compound; symmetry; case; method; lattice thermal conductivity within one 100 nm grain (a) [W/(m K)]; lattice thermal conductivity within one 100 nm grain (b) [W/(m K)]; lattice thermal conductivity within one 100 nm grain (c) [W/(m K)]
Er2OS2; P21/c; T/K = 600; r2SCAN meta-GGA; 1.4; 1.8; 1.6